## LiSi2N3 (Cmc21)
hybrid DFT (HSE06) results
unit cell volume (Z = 4): 231.6 Å³
volume per atom: 9.650 Å³

## YbPO4 (I41/amd)
AM05 results
unit cell volume (Z = 4): 282.0 Å³